the VAu4(110) surface in I4/m, no. 87 (Au termination above Au and V) was studied in r2SCAN, where its magnetization integrated within the sphere around each topmost V atom equals 2.36 Bohr magnetons. The (110) surface of Sc2MnRh5B2 in P4/mbm (ending in half a plane of Mn over ScRh2) was studied in r2SCAN, where its magnetization integrated within the sphere around each topmost Mn atom equals 4.22 Bohr magnetons. the Fe2RhPt(111) surface in P4/mmm, no. 123 (Fe2RhPt termination above Fe2RhPt) was studied in r2SCAN, where its magnetization integrated within the sphere around each topmost Fe atom equals 3.45 Bohr magnetons. The (001) surface of NiPt3 in Cmmm (ending in half a plane of NiPt over 2 Pt) was studied in r2SCAN, where its magnetization integrated within the sphere around each topmost Ni atom equals 1.12 Bohr magnetons. the Fe3Ga4(001) surface in C2/m, no. 12 (2 Ga termination above Fe) was studied in r2SCAN, where its magnetization integrated within the sphere around each topmost Fe atom equals 2.90 Bohr magnetons. Within r2SCAN, the (110) surface of manganese mononitride (MnN) in F-43m, no. 216 (MnN termination above MnN) is found to have a magnetization integrated within the sphere around each topmost Mn atom of 2.42 Bohr magnetons. The (100) surface of Fe2O2(TeO3) in P21/c, no. 14 (O termination above Te) was studied in r2SCAN+U, where its magnetization integrated within the sphere around each topmost Fe atom equals 3.81 Bohr magnetons. The (100) surface of CrMoO4F in P4/nmm (ending in O over CrMoO2F) was studied in r2SCAN+U, where its magnetization integrated within the sphere around each topmost Cr atom equals 2.29 Bohr magnetons. the L10 MnPd(100) surface in P4/mmm, no. 123 (half a plane of Mn termination above Pd) was studied in r2SCAN, where its magnetization integrated within the sphere around each topmost Mn atom equals 4.33 Bohr magnetons. Within r2SCAN, the FeRh4Si2(01-12) surface in R-3m, no. 166 (half a plane of Fe termination above 2 Rh) is found to have a magnetization integrated within the sphere around each topmost Fe atom of 3.34 Bohr magnetons and a magnetization integrated within the sphere around each topmost Rh atom of 0.35 Bohr magnetons. Within r2SCAN, the (110) surface of half-Heusler MnNiSb in F-43m (ending in MnNiSb over MnNiSb) is found to have a magnetization integrated within the sphere around each topmost Mn atom of 4.03 Bohr magnetons.